Computed values

- orthorhombic Ga5As3S3 (Pmm2, #25), conduction electrons: r2SCAN + spin-orbit coupling thermoelectric power (TEP) at 600 K with doping of 1e+18 per cubic centimetre -400 uV/K, thermoelectric power (TEP) at 600 K with doping of 1e+19 per cubic centimetre -222 uV/K, thermoelectric power (TEP) at 600 K with doping of 1e+20 per cubic centimetre -103 uV/K
- In2BP3O12 (P63/m), holes: r2SCAN + spin-orbit coupling (remark: The holes are so heavy that they may hop rather than move in bands, which the calculation assumes) thermoelectric power (TEP) at 600 K with doping of 1e+18 per cubic centimetre 842 uV/K, thermoelectric power (TEP) at 600 K with doping of 1e+19 per cubic centimetre 644 uV/K, thermoelectric power (TEP) at 600 K with doping of 1e+20 per cubic centimetre 446 uV/K, thermoelectric power (TEP) at 600 K with doping of 1e+21 per cubic centimetre 249 uV/K
- tetragonal CuAl3As2Se2 (P-4m2, #115), hole carriers: r2SCAN + spin-orbit coupling (remark: The undoped crystal's own electrons and holes change the coefficient by 10 μV/K or more up to 10¹⁸ per cm³ at 900 K, and the second set's often at heavier doping and lower temperature too. Those values hang on the gap, and on giving electrons and holes the same relaxation time. r2SCAN usually makes a gap too narrow. HSE06 gives these bands a gap of 1.97 eV) thermoelectric power (TEP) at 600 K with doping of 1e+18 per cubic centimetre 714 uV/K, thermoelectric power (TEP) at 600 K with doping of 1e+19 per cubic centimetre 516 uV/K, thermoelectric power (TEP) at 600 K with doping of 1e+20 per cubic centimetre 321 uV/K, thermoelectric power (TEP) at 600 K with doping of 1e+21 per cubic centimetre 144 uV/K
- Cs2HfF6 (P-3m1), holes: r2SCAN + spin-orbit coupling (remark: The holes are so heavy that they may hop rather than move in bands, which the calculation assumes) thermoelectric power (TEP) at 600 K with doping of 1e+18 per cubic centimetre 915 uV/K, thermoelectric power (TEP) at 600 K with doping of 1e+19 per cubic centimetre 717 uV/K, thermoelectric power (TEP) at 600 K with doping of 1e+20 per cubic centimetre 519 uV/K, thermoelectric power (TEP) at 600 K with doping of 1e+21 per cubic centimetre 321 uV/K
- TaVO5 (P4/n), electrons: HSE06 + spin-orbit coupling thermoelectric power (TEP) at 600 K with doping of 1e+18 per cubic centimetre -657 uV/K, thermoelectric power (TEP) at 600 K with doping of 1e+19 per cubic centimetre -459 uV/K, thermoelectric power (TEP) at 600 K with doping of 1e+20 per cubic centimetre -265 uV/K, thermoelectric power (TEP) at 600 K with doping of 1e+21 per cubic centimetre -91 uV/K
- FeGa3 (P42/mnm), electrons: r2SCAN + spin-orbit coupling (remark: The undoped crystal's own electrons and holes change the coefficient by 10 μV/K or more up to 10¹⁹ per cm³ at 600 K and up to 10²⁰ at 900 K, and the second set's often at heavier doping and lower temperature too. Those values hang on the gap, and on giving electrons and holes the same relaxation time. HSE06 gives these bands a gap of 0.94 eV) thermoelectric power (TEP) at 600 K with doping of 1e+18 per cubic centimetre -208 uV/K, thermoelectric power (TEP) at 600 K with doping of 1e+19 per cubic centimetre -506 uV/K, thermoelectric power (TEP) at 600 K with doping of 1e+20 per cubic centimetre -340 uV/K, thermoelectric power (TEP) at 600 K with doping of 1e+21 per cubic centimetre -182 uV/K
- orthorhombic ordered Mg0.25Zn0.75O (Pmn21, #31), conduction electrons: HSE06 + spin-orbit coupling thermoelectric power (TEP) at 600 K with doping of 1e+18 per cubic centimetre -425 uV/K, thermoelectric power (TEP) at 600 K with doping of 1e+19 per cubic centimetre -233 uV/K, thermoelectric power (TEP) at 600 K with doping of 1e+20 per cubic centimetre -81 uV/K
- rhombohedral zinc tin diarsenide (R3m, #160), hole carriers: r2SCAN + spin-orbit coupling (remark: The undoped crystal's own electrons and holes change the coefficient by 10 μV/K or more up to 10¹⁹ per cm³ at 300 K, up to 10²⁰ at 600 K and up to 10²⁰ at 900 K, and the second set's often at heavier doping and lower temperature too. Those values, of which some even have their sign reversed, hang on the gap, and on giving electrons and holes the same relaxation time. r2SCAN usually makes a gap too narrow. HSE06 gives these bands a gap of 0.04 eV) thermoelectric power (TEP) at 600 K with doping of 1e+18 per cubic centimetre -91 uV/K, thermoelectric power (TEP) at 600 K with doping of 1e+19 per cubic centimetre -58 uV/K, thermoelectric power (TEP) at 600 K with doping of 1e+20 per cubic centimetre 124 uV/K, thermoelectric power (TEP) at 600 K with doping of 1e+21 per cubic centimetre 56 uV/K
- cubic ordered Mg0.75Cd0.25Te (P-43m, #215), hole carriers: HSE06 + spin-orbit coupling thermoelectric power (TEP) at 600 K with doping of 1e+18 per cubic centimetre 621 uV/K, thermoelectric power (TEP) at 600 K with doping of 1e+19 per cubic centimetre 424 uV/K, thermoelectric power (TEP) at 600 K with doping of 1e+20 per cubic centimetre 233 uV/K, thermoelectric power (TEP) at 600 K with doping of 1e+21 per cubic centimetre 89 uV/K
- monoclinic YTa3O9 (P21/m, #11), conduction electrons: HSE06 + spin-orbit coupling thermoelectric power (TEP) at 600 K with doping of 1e+18 per cubic centimetre -674 uV/K, thermoelectric power (TEP) at 600 K with doping of 1e+19 per cubic centimetre -476 uV/K, thermoelectric power (TEP) at 600 K with doping of 1e+20 per cubic centimetre -284 uV/K, thermoelectric power (TEP) at 600 K with doping of 1e+21 per cubic centimetre -116 uV/K
- Cu2ZnGeTe3S (Cm), holes: HSE06 + spin-orbit coupling thermoelectric power (TEP) at 600 K with doping of 1e+18 per cubic centimetre 378 uV/K, thermoelectric power (TEP) at 600 K with doping of 1e+19 per cubic centimetre 316 uV/K, thermoelectric power (TEP) at 600 K with doping of 1e+20 per cubic centimetre 162 uV/K, thermoelectric power (TEP) at 600 K with doping of 1e+21 per cubic centimetre 88 uV/K
- monoclinic Bi2MgPtO6 (P21/c, #14), hole carriers: HSE06 + spin-orbit coupling thermoelectric power (TEP) at 600 K with doping of 1e+18 per cubic centimetre 725 uV/K, thermoelectric power (TEP) at 600 K with doping of 1e+19 per cubic centimetre 527 uV/K, thermoelectric power (TEP) at 600 K with doping of 1e+20 per cubic centimetre 332 uV/K, thermoelectric power (TEP) at 600 K with doping of 1e+21 per cubic centimetre 158 uV/K
- orthorhombic scandium sesquitelluride (Fddd, #70), hole carriers: r2SCAN + spin-orbit coupling (remark: The undoped crystal's own electrons and holes change the coefficient by 10 μV/K or more up to 10¹⁹ per cm³ at 300 K, up to 10²⁰ at 600 K and up to 10²⁰ at 900 K, and the second set's often at heavier doping and lower temperature too. Those values, of which some even have their sign reversed, hang on the overlap, and on giving electrons and holes the same relaxation time. r2SCAN can close a real gap. HSE06 gives these bands a gap of 0.26 eV) thermoelectric power (TEP) at 600 K with doping of 1e+18 per cubic centimetre -14 uV/K, thermoelectric power (TEP) at 600 K with doping of 1e+20 per cubic centimetre 82 uV/K
- post-aragonite strontium carbonate, hole carriers: HSE06 + spin-orbit coupling thermoelectric power (TEP) at 600 K with doping of 1e+18 per cubic centimetre 721 uV/K, thermoelectric power (TEP) at 600 K with doping of 1e+19 per cubic centimetre 523 uV/K, thermoelectric power (TEP) at 600 K with doping of 1e+20 per cubic centimetre 327 uV/K, thermoelectric power (TEP) at 600 K with doping of 1e+21 per cubic centimetre 150 uV/K
- hexagonal BaZnSi (P63/mmc, #194), conduction electrons: HSE06 + spin-orbit coupling thermoelectric power (TEP) at 600 K with doping of 1e+19 per cubic centimetre -1 uV/K, thermoelectric power (TEP) at 600 K with doping of 1e+20 per cubic centimetre -2 uV/K, thermoelectric power (TEP) at 600 K with doping of 1e+21 per cubic centimetre -13 uV/K
- monoclinic Mg2Cd2TeSe3 (C2, #5), hole carriers: HSE06 + spin-orbit coupling thermoelectric power (TEP) at 600 K with doping of 1e+18 per cubic centimetre 646 uV/K, thermoelectric power (TEP) at 600 K with doping of 1e+19 per cubic centimetre 448 uV/K, thermoelectric power (TEP) at 600 K with doping of 1e+20 per cubic centimetre 259 uV/K, thermoelectric power (TEP) at 600 K with doping of 1e+21 per cubic centimetre 109 uV/K